First-principles data

orthorhombic ScPtGa2(010) in Cmcm, outermost layer Sc, subsurface 2 Ga
functional: r²SCAN
work function: 3.79 eV

MgPd2Sb in Fm-3m, (110) surface
functional: r²SCAN
work function: 4.29 eV

tetragonal NiZn4(110) in I4/m, outermost layer Zn, subsurface Zn and Ni
functional: r²SCAN
work function: 3.76 eV

tetragonal Sr3YO4(105) in I4/mmm
functional: r²SCAN
work function: 2.90 eV

orthorhombic YCu2(121) in Imma
functional: r²SCAN
work function: 3.44 eV

rhombohedral SrCu2Ga(10-14) in R-3m, outermost layer Cu, subsurface SrGa
functional: r²SCAN
work function: 3.17 eV

hexagonal lithium borocarbide (LiBC) in P63/mmc, (0001) surface
functional: r2SCAN+rVV10
work function: 1.92 eV

tetragonal BaAu2Ga2(100) in I4/mmm, d_slab = 9.1 Å
functional: r²SCAN
work function: 3.56 eV

monoclinic Sr8Mn2FeN8(100) in C2/m, outermost layer a half-occupied layer of Sr, subsurface N and Sr
functional: r²SCAN
work function: 2.61 eV

tetragonal V5Al3(100) in I4/mmm, d_slab = 3.7 Å
functional: r²SCAN
work function: 4.40 eV

trigonal YHf2N3(10-13) in P-3m1
functional: r²SCAN
work function: 2.46 eV

monoclinic Au3InGaSb(001) in P21/m, d_slab = 8.1 Å
functional: HSEsol
remark: doubtful: the k-mesh, or the interpolation on it, may be too coarse
work function: 4.37 eV